Computed values

crystal & space group & functional & result \\
\hline
FePt$_{8}$ & I4/mmm & r²SCAN & unit cell volume 270.3 Å³; number of formula units Z 2; volume per atom 15.01 Å³ \\
Ca$_{3}$Hg$_{2}$As$_{3}$P & Cm & r²SCAN & unit cell volume 425.5 Å³; number of atoms in the cell 18; volume per atom 23.64 Å³ \\
Hf$_{3}$ZrC$_{4}$ & Cmmm & r²SCAN & unit cell volume 202.1 Å³; number of formula units Z 2 \\
Ga$_{2}$GeS & I$\bar{4}$2d & r²SCAN & unit cell volume 353.0 Å³; number of atoms in the cell 16; volume per atom 22.06 Å³ \\
Li$_{2}$TlAgF$_{6}$ & R$\bar{3}$ & r²SCAN & unit cell volume (hexagonal axes, 30 atoms) 454.8 Å³ \\
Ba$_{8}$Cu$_{3}$In$_{4}$N$_{5}$ & Immm & r2SCAN+rVV10 & unit cell volume 994.0 Å³; number of atoms in the cell 40 \\
Sn$_{3}$Te$_{2}$Se & R32 & PET-OMat-S (machine-learned potential) & unit cell volume (hexagonal axes) 566.7 Å³; number of atoms in the cell 18 \\
In$_{2}$O (indium suboxide) & P$\bar{3}$m1 & SCAN+rVV10 & unit cell volume 59.72 Å³; number of atoms in the cell 3 \\
KRbSn2O3 & R-3m & r²SCAN & unit cell volume (hexagonal axes) 470.5 Å³; number of formula units Z 3; volume per atom 22.40 Å³ \\
LaPaN2Se & P4mm & r²SCAN & unit cell volume 110.5 Å³; number of atoms in the cell 5; volume per atom 22.10 Å³ \\
Ge$_{6}$TeSe$_{3}$S$_{2}$ & P1 & PBEsol & unit cell volume 262.6 Å³; number of atoms in the cell 12 \\
AuIrTe$_{4}$ & P2/m & r2SCAN+rVV10 & unit cell volume (Z = 1) 159.2 Å³ \\
ZrWO$_{5}$ & I4mm & PET-OMat-S (machine-learned potential) & unit cell volume 282.0 Å³; number of formula units Z 2 \\
Cs3SeO4H & P-43m & MACE-MPA-0 (machine-learned potential) & unit cell volume (Z = 1) 233.7 Å³; volume per atom 25.97 Å³ \\
Co & Fm-3m & PBE & unit cell volume (4 atoms) 43.48 Å³; volume per atom 10.87 Å³ \\
TiMoCN & Cm & LDA & unit cell volume (24 atoms) 251.2 Å³; volume per atom 10.46 Å³ \\